Calculated properties

Sr2MnS2F2 (P-4m2)
functional: DFT-r2SCAN
E above hull: 22 meV per atom
E_coh per atom: 4.89 eV/atom
mass per unit volume: 4.03 g cm⁻³